Mn2CrTi3P6O24 (R3, no. 146)
functional: r2SCAN+U shifted to the HSE06 gap
calculated absorption onset relative to the band gap: 0.00 eV
optical absorption edge at 10 μm⁻¹ (direct transitions only): 1.62 eV
linear absorption coefficient (direct transitions, 589 nm): 0.00 per μm
η_max of an ideal 0.5 μm thick solar cell (direct transitions only): 11.1 %

ordered Hg0.5Zn0.5Te (Pna21, no. 33)
functional: r2SCAN shifted to the HSE06 gap with spin–orbit coupling
calculated absorption onset relative to the band gap: 0.00 eV
optical absorption edge at 10 μm⁻¹ (direct transitions only): 2.32 eV
linear absorption coefficient (direct transitions, 589 nm): 6.3 per μm
η_max of an ideal 0.5 μm thick solar cell (direct transitions only): 24.4 %